r²SCAN+rVV10 predicts that Ba2GeBr [Pnma, No. 62] has a cell volume V (16 atoms) of 558.7 Å³.
r2SCAN meta-GGA predicts that SrCa2Pt7B2 [R-3m, No. 166] has a unit-cell volume (hexagonal axes) of 604.4 Å³ and a number of formula units Z of 3.
r2SCAN meta-GGA gives Ac4Cu3RhO12 [C2/m, No. 12] a unit cell volume of 496.0 Å³ and a number of formula units Z of 2.
PET-OMat-S+D3(BJ) (machine-learned potential) predicts that ordered Mg0.4Hg0.2Zn0.4Te [I-4m2, No. 119] has a unit cell volume of 628.3 Å³ and a number of atoms in the cell of 20.